Simulation summary

| compound | space group | functional | cell volume V [Å³] | number of atoms in the cell | volume per atom [Å³] |
|---|---|---|---|---|---|
| BaNaSb | #216 | DFT (r2SCAN) | 497.1 | 12 | 41.43 |